Computed values

Pd2TeSe6 (P-31m, trigonal) | r²SCAN | unit cell volume: 197.9 Å³ | number of formula units Z: 1 | volume per atom: 21.99 Å³
Cu2Ga3 (P-3m1) | r²SCAN | cell volume V (5 atoms): 74.71 Å³ | volume per atom: 14.94 Å³
SrCa3Ir2Ag2N2 (Cmmm, orthorhombic) | r²SCAN+SOC | volume of the conventional unit cell: 400.1 Å³ | number of formula units Z: 2 | volume per atom: 20.00 Å³
Cs3GaTe3 (P-62m, hexagonal) | r²SCAN+rVV10 | volume of the unit cell (Z = 1): 335.1 Å³ | volume per atom: 47.87 Å³
ordered Ge0.4Si0.6 (R3m, rhombohedral) | GGA-PBE | unit-cell volume (hexagonal axes, 30 atoms): 648.2 Å³
NbCu2CoAl2 (Pmma) | r²SCAN | unit-cell volume (12 atoms): 156.6 Å³
CsCl-type indium(II) telluride | r²SCAN | unit cell volume (Z = 1): 57.59 Å³
V3Se (Pm-3n, cubic) | HSE | unit-cell volume: 101.4 Å³ | number of formula units Z: 2 | volume per atom: 12.68 Å³